First-principles data

compound	system	functional	calculated band gap [eV]	experiment
1T-niobium diselenide	-2.4% strain applied along the [1-100] axis	r2SCAN+rVV10+SOC	0.00	unstrained NbSe2 (P63/mmc): band gap 0 eV (a metal, no gap)